Formula  Space group  Theory  Result
triclinic InHS  #2  HSE06+D3  cell volume V 136.0 Å³; number of atoms in the cell 6; volume per atom 22.67 Å³
trigonal V3Nb3C2N4  #156  N12  cell volume V (12 atoms) 115.0 Å³
tetragonal Lu4ScCd5 intermetallic  #123  PBEsol  cell volume V 230.9 Å³; number of formula units Z 1
orthorhombic Au2Cs2Se3S  #38  HSE06  cell volume V 522.5 Å³; number of formula units Z 2; volume per atom 32.65 Å³